DFT results

Crystal	Space group	System	Method	Sommerfeld coefficient γ [mJ/(mol K²)]
1T-VS₂	-	-0.5% equibiaxial strain in (101̄0)	PBEsol+DMFT	7.359
Ni6Zn2N	Fm-3m	(111) surface, 8.3 Å film	PBEsol+DMFT	19.080
ordered Hf₀.₅Ti₀.₅B₂	P6/mmm	m/n superlattice, m = 2, n = 2	PBEsol+DMFT	0.915
PtIrNiV	Pmmm	-	PBEsol+DMFT	14.472
Co₂YGe₂	I4/mmm	-	PBEsol+DMFT	9.415
Ti₂Te₃	R3̄	-	PBEsol+DMFT	11.100
Ti2GaC MAX phase	P63/mmc	-1.2% uniaxial strain along [0001]	PBEsol+DMFT	3.404
Ga₂Co	P4/mmm	-	PBEsol+DMFT	4.755
HfMoS3Te	P3m1	-	PBEsol+DMFT	4.956
Ni₄YSb₂	P4₂/mnm	(100) facet, thickness t = 3.7 Å	PBEsol+DMFT	48.930
SnPd₃	P6₃/mmc	-	PBEsol+DMFT	3.276
CuNi3S4	P-43m	-	PBEsol+DMFT	18.928
Co₃ZrSc₂	P4/mmm	-	PBEsol+DMFT	22.518
VMoTi₂N₄	P3m1	at the lattice parameters of Cr₂MoVN₄	PBEsol+DMFT	11.640
IrCrTa₂	P4/mmm	(001) in-plane biaxial strain of -3.6%, no out-of-plane cell relaxation	PBEsol+DMFT	5.648
VCsSe₂	C2/c	(100) facet, thickness t = 10.5 Å	PBEsol+DMFT	61.76
Mo₂WGe₆	Fmmm	(100) facet, thickness t = 4.7 Å	PBEsol+DMFT	15.984
Ni₂IrSb₆	P3̄1m	-	PBEsol+DMFT	6.687
B2 RhAl	Pm-3m	-2% biaxial strain in the (110) plane	PBEsol+DMFT	1.190
Co₂Pt₃Mo₃	Pmm2	+3% [001]/[100] shear strain	PBEsol+DMFT	45.920
Sn₂Rh	Cmce	-	PBEsol+DMFT	2.283
W₇Ti₂	P3̄m1	-	PBEsol+DMFT	17.514
Ga₂Ni₄TaSc	Amm2	-	PBEsol+DMFT	14.176
Ta2TiW3	Cmmm	-	PBEsol+DMFT	16.596
K4Hf3TiS8	R-3m	-	PBEsol+DMFT	29.70
RhPtNi2	I-4m2	-	PBEsol+DMFT	27.920
Ni₅Co	P4/mmm	-	PBEsol+DMFT	117.66
W₃Ti	Cmcm	-	PBEsol+DMFT	9.380
ordered FeIn₀.₂₅Al₀.₇₅	Pmmm	-	PBEsol+DMFT	13.556
TaTiAl6	Cmme	at 8 GPa	PBEsol+DMFT	5.896
LaRuNiAs2	P4/nmm	(100) surface, 4.2 Å film	PBEsol+DMFT	12.040
Co₃IrRu	Imm2	(010) facet, thickness t = 3.5 Å	PBEsol+DMFT	90.70